At the r2SCAN+rVV10 level, rock-salt IK shows a unit-cell volume (8 atoms) of 343.8 Å³.

At the DFT-HSE06 level, orthorhombic B4Zr3 in No. 71 shows a unit cell volume (14 atoms) of 168.1 Å³.

At the DFT-r2SCAN level, tetragonal Cl4MgTl2 in No. 139 shows a unit cell volume (Z = 2) of 391.3 Å³ and a volume per atom of 27.95 Å³.

At the r2SCAN+rVV10 level, monoclinic LaSe5Th4 in No. 12 shows a volume of the conventional unit cell (20 atoms) of 526.4 Å³.

At the DFT-r2SCAN level, MgTi2Ir2CuAl2 in P-4m2 shows a volume of the unit cell of 115.8 Å³ and a number of atoms in the cell of 8.

At the GFN1-xTB (tight binding) level, rhombohedral ordered Sn0.3Ge0.1Si0.6 in No. 160 shows a unit cell volume (hexagonal axes) of 745.0 Å³, a number of atoms in the cell of 30 and a volume per atom of 24.83 Å³.

According to DFT (LDA), K2MgGeSe4 in I-42m has a conventional cell volume of 400.2 Å³ and a number of atoms in the cell of 16.

According to DFT-r2SCAN, LiMnO4 in Cmcm has a unit cell volume (Z = 4) of 285.1 Å³.

According to DFT-r2SCAN, hexagonal CuGa3Pd2Zr3 in No. 189 has a unit-cell volume (9 atoms) of 153.6 Å³.

According to MACE-MPA-0 (machine-learned potential), monoclinic BaIn2Se3Te in No. 5 has a cell volume (Z = 2) of 487.1 Å³.

At the DFT-r2SCAN level, orthorhombic CoPt in No. 51 shows a unit cell volume of 53.44 Å³ and a number of formula units Z of 2.

According to DFT-PBE, hexagonal ILa2Zn2 in No. 194 has a volume of the unit cell of 287.4 Å³ and a number of atoms in the cell of 10.

According to OFR2, CrB-type ScSi in Cmcm has a volume of the unit cell of 142.9 Å³ and a number of formula units Z of 4.

According to DFT (LDA), 1T-CrTe2 has a conventional cell volume of 69.43 Å³ and a number of formula units Z of 1.

At the r2SCAN+rVV10 level, Li2Pt(OH)6 in R3 shows a volume of the conventional unit cell (hexagonal axes, Z = 3) of 332.1 Å³.

At the DFT-r2SCAN level, tetragonal AgAsMn in No. 129 shows a unit-cell volume (6 atoms) of 115.4 Å³ and a volume per atom of 19.24 Å³.

At the AM05 level, hexagonal BaPdSb in No. 187 shows a unit cell volume (Z = 1) of 87.81 Å³.

According to r2SCAN+rVV10, cubic InNi2Ta in No. 225 has a volume of the conventional unit cell of 227.4 Å³ and a number of formula units Z of 4.

According to DFT-r2SCAN, Li3ZnSbO5 in Cm has a unit cell volume (Z = 2) of 192.0 Å³.

According to DFT-PBEsol, hexagonal GaLaPt2 in No. 194 has a unit-cell volume (Z = 2) of 160.8 Å³ and a volume per atom of 20.10 Å³.

At the DFT (LDA) level, orthorhombic AsCaFePRh in No. 44 (remark: doubtful: it relaxed to a cell whose proportions differ from the given one's by over 8%) shows a conventional cell volume (10 atoms) of 153.3 Å³ and a volume per atom of 15.33 Å³.

According to PET-MAD-S 1.6 (machine-learned potential), Al2F3 in C2/m has a unit cell volume of 350.9 Å³ and a number of formula units Z of 4.

At the DFT-r2SCAN level, ScFe3Si2 in Pmmn shows a volume of the unit cell of 486.4 Å³, a number of atoms in the cell of 36 and a volume per atom of 13.51 Å³.

At the DFT-HSE06 level, monoclinic AlNbO4 shows a conventional cell volume of 280.1 Å³, a number of formula units Z of 4 and a volume per atom of 11.67 Å³.